First-principles data

formula  system  measured  functional  result
Heusler MnCo2Sn  -  ordered moment = 4 μB (L2_1, for Mn)  HSE06  DOS within ~0.4 eV of E_F 0.521 states/eV per atom; spin polarization near E_F -43.96 %; maximum spin magnetic moment on a single atom 3.776 μ_B
LiNbO3-type zinc metatitanate  inner-shell 2p electrons of Zn atoms, reference: zinc, in space group 194  -  r2SCAN  core-level-to-VBM binding energy difference 1019.41 eV; binding energy shift ΔE_B -2.39 eV; initial-state term of the binding energy shift ΔE_B -4.30 eV; screening correction to the initial-state core-level shift 1.91 eV